Computed values

With r2SCAN, we obtain for rhombohedral Rh<sub>4</sub>HfSc<sub>2</sub>Y [R-3m, No. 166] a real part of the dielectric constant at a wavelength of 633 nm of -2.8 and an imaginary part of the dielectric function at 633 nm of 12.

Calculations on Ti2AuZn [Pmmm] with r2SCAN yield a real part of the dielectric constant at a wavelength of 633 nm of -0.25 and an imaginary part of the dielectric function at 633 nm of 15.

With r2SCAN, we obtain for orthorhombic Ga<sub>5</sub>Cu<sub>3</sub>La<sub>2</sub> [Ibam, No. 72] a real part of the dielectric constant at a wavelength of 633 nm of -0.73 and an imaginary part of the dielectric function at 633 nm of 19.

Calculations on orthorhombic NiPrC<sub>2</sub> [Amm2, No. 38] with r2SCAN yield a real part of the dielectric constant at a wavelength of 633 nm of 4.9 and an imaginary part of the dielectric function at 633 nm of 12.

With r2SCAN, we obtain for tetragonal Sn<sub>4</sub>ZnCu<sub>3</sub>Sr<sub>2</sub> [P-4m2, No. 115] a real part of the dielectric constant at a wavelength of 633 nm of -1.5 and an imaginary part of the dielectric function at 633 nm of 9.0.

Calculations on Ca2NiPt2 [Immm] with r2SCAN yield a real part of the dielectric constant at a wavelength of 633 nm of -1.6 and an imaginary part of the dielectric function at 633 nm of 14.

Calculations on tetragonal Co<sub>2</sub>Nb<sub>2</sub>Mg [P4/mbm, No. 127] with r2SCAN yield a real part of the dielectric constant at a wavelength of 633 nm of 8.2 and an imaginary part of the dielectric function at 633 nm of 28.

With r2SCAN, we obtain for rhombohedral TlSc<sub>2</sub>P [R-3m, No. 166] a real part of the dielectric constant at a wavelength of 633 nm of 4.2 and an imaginary part of the dielectric function at 633 nm of 17.

Calculations on Sc3Cu4Sn4 [Immm] with r2SCAN yield a real part of the dielectric constant at a wavelength of 633 nm of 6.6 and an imaginary part of the dielectric function at 633 nm of 24.

Calculations on hexagonal PtTi<sub>6</sub>Sb<sub>2</sub> [P-62m, No. 189] with r2SCAN yield a real part of the dielectric constant at a wavelength of 633 nm of -2.1 and an imaginary part of the dielectric function at 633 nm of 22.

Calculations on monoclinic AuAgSe<sub>2</sub> [P2<sub>1</sub>/c, No. 14] with r2SCAN yield a real part of the dielectric constant at a wavelength of 633 nm of 3.1 and an imaginary part of the dielectric function at 633 nm of 12.

With r2SCAN, we obtain for tetragonal Ga<sub>2</sub>Ru<sub>3</sub>V [P4/mmm, No. 123] a real part of the dielectric constant at a wavelength of 633 nm of 18 and an imaginary part of the dielectric function at 633 nm of 33.

With r2SCAN, we obtain for cubic Rh<sub>7</sub>Mg<sub>4</sub>Ge<sub>6</sub> [Im-3m, No. 229] a real part of the dielectric constant at a wavelength of 633 nm of 4.6 and an imaginary part of the dielectric function at 633 nm of 23.

Calculations on tetragonal AuNiBaP [P4/nmm, No. 129] with r2SCAN yield a real part of the dielectric constant at a wavelength of 633 nm of -1.5 and an imaginary part of the dielectric function at 633 nm of 8.9.

Calculations on hexagonal Ga<sub>5</sub>InSrBa<sub>4</sub> [P-6m2, No. 187] with r2SCAN yield a real part of the dielectric constant at a wavelength of 633 nm of 2.0 and an imaginary part of the dielectric function at 633 nm of 18.

With r2SCAN, we obtain for tetragonal ZnPtRhV [P4mm, No. 99] a real part of the dielectric constant at a wavelength of 633 nm of -3.3 and an imaginary part of the dielectric function at 633 nm of 31.